DFT results

MS0 gives rhombohedral RbTlSe [R3m, #160] a conventional cell volume (hexagonal axes) of 343.3 Å³ and a number of formula units Z of 3. BEEF-vdW gives NbAuAl [Cmcm] a volume of the conventional unit cell (12 atoms) of 205.4 Å³. hybrid DFT (HSE06) gives rhombohedral YInSe2 [R3m, #160] a cell volume (hexagonal axes, 12 atoms) of 346.7 Å³. DFT-PBE predicts that tetragonal Ba2PVO6 [P4/mmm, #123] has a cell volume V (Z = 1) of 122.6 Å³. MACE-MPA-0 (machine-learned potential) predicts that monoclinic HfWO4 [Pc, #7] has a conventional cell volume of 140.8 Å³ and a number of formula units Z of 2. r2SCAN+rVV10 gives monoclinic Mn2(PO4)F [C2/c, #15] a conventional cell volume of 753.9 Å³ and a number of atoms in the cell of 64. DFT (LDA) gives Li6AsSb [P-6m2] a cell volume V of 135.2 Å³ and a number of formula units Z of 1. DFT (r2SCAN) predicts that monoclinic Ca2ScFe3O8 [Cm, #8] has a conventional cell volume of 308.3 Å³ and a number of formula units Z of 2. SOGGA11 predicts that tetragonal Ti3Ni2In [P4/mmm, #123] has a cell volume V (6 atoms) of 98.57 Å³. LAK predicts that In5P2Sb3 [I-4m2] has a unit cell volume of 659.0 Å³, a number of formula units Z of 2 and a volume per atom of 32.95 Å³. DFT (r2SCAN) predicts that tetragonal LiMg2Ni2Sb2 [P-4m2, #115] has a cell volume V (Z = 1) of 116.1 Å³ and a volume per atom of 16.59 Å³. DFT-PBEsol predicts that ZrTi2O6 [C2] has a volume of the conventional unit cell (18 atoms) of 378.8 Å³ and a volume per atom of 21.05 Å³.